First-principles data

| compound | symmetry | theory | result |
|---|---|---|---|
| trigonal intermetallic AgIn2SnBi | P3m1, #156 | hybrid DFT (HSE06) | unit cell volume (Z = 1) 138.7 Å³; volume per atom 27.73 Å³ |
| hexagonal WSi4As2P4 | P-6m2, #187 | rev-vdW-DF2 | unit cell volume (Z = 1) 222.0 Å³ |
| orthorhombic strontium gallium oxide (Sr3GaO2) | Pmmn, #59 | DFT (r2SCAN) | unit cell volume 1543 Å³; number of formula units Z 12 |
| rock-salt ZrN | Fm-3m | revTPSS | unit cell volume 96.25 Å³; number of formula units Z 4 |
| rhombohedral potassium lanthanum thallium iodide (KLaTl2I6) | R3, #146 | WC | unit cell volume (hexagonal axes, 30 atoms) 1387 Å³; volume per atom 46.22 Å³ |
| ZrAuAl | F-43m | PET-OMAD-S (machine-learned potential) | unit cell volume 244.6 Å³; number of formula units Z 4 |
| ReRu9 | P-6m2 | DFT-LDA | unit cell volume (Z = 1) 132.1 Å³ |
| rhombohedral lead mercury telluride (PbHgTe2) | R-3m, #166 | PET-OMat-S (machine-learned potential) | unit cell volume (hexagonal axes) 386.1 Å³; number of atoms in the cell 12 |
| orthorhombic intermetallic Co10Ni3Pt3 | Imm2, #44 | DFT (r2SCAN) | unit cell volume 375.7 Å³; number of formula units Z 2 |
| antiperovskite Sc3InC | Pm-3m | vdW-DF2 | unit cell volume (5 atoms) 99.03 Å³; volume per atom 19.81 Å³ |
| W4Si3C | Fmm2 | PET-MAD-S 1.6 (machine-learned potential) | unit cell volume (Z = 4) 443.4 Å³; volume per atom 13.86 Å³ |
| orthorhombic intermetallic Pt2IrZn | Cmmm, #65 | rSCAN | unit cell volume 116.5 Å³; number of formula units Z 2 |
| Na2TaBiSe6 | R-3 | DFT (PBEsol) | unit cell volume (hexagonal axes, Z = 3) 773.4 Å³; volume per atom 25.78 Å³ |
| AgCuF4 | P21/c | DFT (r2SCAN) | unit cell volume (Z = 2) 147.0 Å³ |
| orthorhombic nickel chromium oxide (NiCrO4) | Cmcm, #63 | DFT (PBE) | unit cell volume 281.7 Å³; number of formula units Z 4 |
| BaFeCoP2 | I-4m2 | MACE-MPA-0 (machine-learned potential) | unit cell volume (10 atoms) 180.7 Å³ |
| orthorhombic In2GaZnAu4Ba2 | C222, #21 | DFT (PBEsol) | unit cell volume (Z = 2) 478.6 Å³ |
| rhombohedral GeSe | - | DFT (PBE) | unit cell volume (hexagonal axes, 6 atoms) 142.9 Å³ |
| tetragonal intermetallic Sr2CdAlBi4 | I-4m2, #119 | DFT (PBE) | unit cell volume 503.3 Å³; number of formula units Z 2 |
| half-Heusler SnPdZr | - | DFT (PBEsol) | unit cell volume (Z = 4) 251.3 Å³ |
| trigonal rhodium uranium oxide (Rh2UO6) | P-31m, #162 | r²SCAN+rVV10 | unit cell volume (Z = 1) 112.0 Å³ |
| trigonal tantalum titanium tin carbide (TaTiSn2C4) | P3m1, #156 | DFT (r2SCAN) | unit cell volume 118.8 Å³; number of formula units Z 1; volume per atom 14.85 Å³ |
| TiOF2 | P4mm | rev-vdW-DF2 | unit cell volume 57.84 Å³; number of formula units Z 1 |
| tetragonal intermetallic TiAgAl2 | P4/mmm, #123 | DFT (PBEsol) | unit cell volume (4 atoms) 62.86 Å³; volume per atom 15.72 Å³ |
| orthorhombic thallium chloride (TlCl) | Cmcm, #63 | rev-vdW-DF2 | unit cell volume (8 atoms) 244.2 Å³ |
| hexagonal tungsten molybdenum sulfide (WMoS4) | P-6m2, #187 | rev-vdW-DF2 | unit cell volume 108.1 Å³; number of formula units Z 1 |
| rock-salt PbTe | - | r²SCAN+rVV10 | unit cell volume (8 atoms) 274.4 Å³; volume per atom 34.30 Å³ |
| Zr2Ti2BiSb | I4mm | PET-MAD-S 1.6 (machine-learned potential) | unit cell volume 255.1 Å³; number of formula units Z 2 |
| tetragonal barium copper selenide (Ba2Cu2Se3) | P4212, #90 | DFT (r2SCAN) | unit cell volume (Z = 10) 2114 Å³; volume per atom 30.20 Å³ |
| PbPtCl6 | R-3 | r²SCAN+rVV10 | unit cell volume (hexagonal axes, Z = 3) 603.4 Å³ |
| orthorhombic intermetallic NbRu3RhAl3 | Amm2, #38 | BLYP | unit cell volume 236.5 Å³; number of formula units Z 2 |
| monoclinic Sb4OSe4Te | Cm, #8 | SevenNet-0+D3(BJ) (machine-learned potential) | unit cell volume 534.8 Å³; number of atoms in the cell 20; volume per atom 26.74 Å³ |